Calculations on ThH2Br2 (R-3m) with r2SCAN+rVV10 yield a conduction-band density-of-states effective mass of 4.8 mₑ, a NC (300 K) of 2.7e+20 cm⁻³, an energy separation to the next conduction band of 0.00 eV, an effective mass of holes of 1.9 mₑ, a mh* (DOS) of 4.8 mₑ and a valence band effective density of states Nv at 300 K of 2.7e+20 cm⁻³.
With r2SCAN with HSE06 band edges, we obtain for an Al_Mg center in magnesium fluoride (MgF₂) (Pbcn, no. 60) (optimal growth conditions for forming the defect) (remark: further charges may be stable) an E_form at the VBM (q = +1) of -6.33 eV and an E_form at the VBM (q = -1) of 12.53 eV.
With r²SCAN, we obtain for CaZn₂In₂ (I4/mmm, no. 139) an orbital-resolved DOS at EF for Ca 3d (eV⁻¹ per Ca atom) of 0.39, an orbital-resolved DOS at EF for Zn 3d (eV⁻¹ per Zn atom) of 0.008, an orbital-resolved DOS at EF for In 5s (eV⁻¹ per In atom) of 0.056 and an orbital-resolved DOS at EF for In 5p (eV⁻¹ per In atom) of 0.40.
With r²SCAN, we obtain for HfZrO (1 1 1) (P2₁/c, no. 14) a γ_surf of 2.05 J/m^2.
With r²SCAN, we obtain for ScNb2Mn3 (P4/mmm) a formation energy from the elements of 0.04 eV/atom.
Calculations on Ba₂Pt₆AlP (R3̄m, no. 166) with r²SCAN yield a ρλ along the worst axis of 200 ×10⁻¹⁶ Ω m².
With r²SCAN, we obtain for SrBiO₃ (R3̄, no. 148) an average Sr Bader charge of 1.63 e, an average Bi Bader charge of 2.26 e and an average O Bader charge of -1.30 e.
With GGA-PBEsol, we obtain for Ir₂AgRu₄ (Imm2, no. 44) (under 6 GPa) a near-Fermi-level density of states (DOS, window half-width ≈ 0.2 eV) of 0.936 states/eV per atom.
Calculations on KCa₂InBr₆ (R3, no. 146) with r²SCAN yield a lowest q = 0 optical phonon frequency ν_opt (minus sign if imaginary) of 34.65 cm^-1, a mean clamped-ion dielectric constant of 3.183, a directionally averaged long-wavelength refractive index of 1.784 and a birefringence n∥ − n⊥ relative to the optic axis of -0.028.
Calculations on electrons in zinc germanium nitride (ZnGeN₂) (I4̄2d, no. 122) with HSE06 + SOC yield a Seebeck coefficient (1e+18 cm⁻³ doping, 600 K) of -386 μV/K, a Seebeck coefficient (1e+19 cm⁻³ doping, 600 K) of -197 μV/K and a Seebeck coefficient (1e+20 cm⁻³ doping, 600 K) of -63 μV/K.
Calculations on Li₈LuO₆ (R3̄, no. 148) with HSE06 yield a size of the largest magnetic moment inside any oxygen atomic sphere of 0.15 μ_B.
Calculations on Cs₂Ba₅S₂ (P3̄m1, no. 164) with r2SCAN+rVV10 yield a ρ_calc of 3.35 g cm⁻³, an E_hull (compound itself excluded from the hull) of 63 meV/atom, a cohesive energy of 3.12 eV/atom and a DOS(EF) of 0.63 per eV per atom.
Calculations on an Alᵢ center in GaAlP₂ (I4̄2d, no. 122) with r2SCAN with HSE06 band edges yield a number of unpaired spins in charge state +3 of 0.00, a number of unpaired spins in charge state +2 of 1 and a number of unpaired spins in charge state +1 of 0.00.
With HSE06, we obtain for Rb6ZnCoO5 (Cm) a size of the largest magnetic moment inside any cobalt atomic sphere of 2.41 μ_B and a size of the largest magnetic moment inside any oxygen atomic sphere of 0.17 μ_B.
Measurements on CaSnO3 (Pnma) find a bulk modulus of 163 GPa. Calculations on calcium stannate (CaSnO₃) (P2₁/c, no. 14) with r²SCAN yield a B0 of 129 GPa.
Calculations on Ta3W2Mo3 (Immm) with r²SCAN yield a ρλ along the worst axis of 14.1 ×10⁻¹⁶ Ω m².
Calculations on Sr₂Fe₃O₈ (P1̄, no. 2) with r²SCAN yield a shear modulus μ of 47 GPa and an E of 121 GPa.
With r²SCAN, we obtain for Y3Pd2Zn3 (P-62m) a CIE L* of 78, an a* (CIELAB colour) of 4, a CIELAB yellow-blue coordinate b* of 3 and a C*ab of 5.
Calculations on Li₃AuO₃ (P4₂/mnm, no. 136) with r2SCAN + SOC yield a valence-band spin splitting of 0.00 meV, a valence-band linear Rashba/Dresselhaus spin-splitting coefficient of 0.00 eV Å, an energy separation of the spin-split conduction bands of 0.00 meV and a conduction-band spin-splitting coefficient α of 0.00 eV Å.
With r2SCAN+rVV10, we obtain for Sc₂NiSi (P2₁/m, no. 11) a formation energy from the elements of -0.71 eV/atom.
With r²SCAN, we obtain for VRhPt (Cmcm) a formation energy from the elements of -0.53 eV/atom.
With r²SCAN, we obtain for Y₂Ag₇ (Cmcm, no. 63) an orbital-resolved DOS at EF for Y 4d (eV⁻¹ per Y atom) of 1.42 and an orbital-resolved DOS at EF for Ag 4d (eV⁻¹ per Ag atom) of 0.071.
With GGA-PBEsol, we obtain for a (0001) film of CrPd₃Cu₃ (around 11 Å in thickness, indices relative to the ordered structure's axes) (remark: not the ground state) a near-Fermi-level density of states (DOS, window half-width ≈ 0.2 eV) of 0.835 states/eV per atom, a degree of spin polarisation around EF of 55.21 % and a maximum atom-resolved spin moment of 3.290 μ_B.
Calculations on SrMg₂Sb₂(0001) (P3̄m1) contacted by Co₂FeGa(111) (Fm3̄m) with r2SCAN+rVV10 with HSE06 band edges (remark: this method failed a lab check: a barrier's change between two metals on one substrate) yield an n-type barrier height of 0.44 eV and a p-type barrier height of 0.86 eV.